DFT results

Zn(pyz)2(SiF6) / PBE-D4 / PLD: 3.50 angstrom / binding energy Eb of adsorbed CO2: 48.2 kJ mol⁻¹ / binding energy Eb of adsorbed C2H2: 51.8 kJ mol⁻¹ / binding energy E_bind for Xe: 35.3 kJ mol⁻¹